At the r²SCAN level, a (111)-oriented orthorhombic TaYN$_2$ surface (Pnma) shows a surface energy of 1.8 J/m².
At the GGA-PBEsol level, a (010)-oriented monoclinic ordered K$_{0.4}$Li$_{0.6}$Br surface (C2/m) (film thickness 8.4 Å) shows a surface energy of 0.2 J/m².
At the r²SCAN level, a (211)-oriented cubic ZnLiSb surface shows a surface energy of 0.6 J/m².
According to r²SCAN+rVV10, the (100) surface of Ag2GeS3 (Cmc21) has a surface energy of 0.3 J/m².